Calculated properties

formula  space group  functional  theoretical bandgap [eV]
HfNb₂S₆  P-31m, trigonal  vdW-DF-cx  0.00